{"compound": "Y₂MgIr₃Ga₄ intermetallic", "space_group": "P4̄m2", "method": "r²SCAN", "density of states at the Fermi level [per eV per atom]": 0.51}
{"compound": "TiWN₂ (titanium tungsten nitride)", "space_group": "P4/mmm", "method": "r²SCAN", "density of states at the Fermi level [per eV per atom]": 0.50}